Compound & Space group & Method & Remark & VBM shift per unit temperature at room temperature excluding lattice expansion [meV/K] & VBM ZPR (fixed lattice) [meV] & Fixed-lattice ΔE$_{VBM}$(300 K) [meV] \\
\hline
AuAgP$_3$ & C2/m, No. 12 & r2SCAN meta-GGA & By 300 K the gap moves by over half of itself, which is too much for a theory of second order & -0.22 & -5 & -63 \\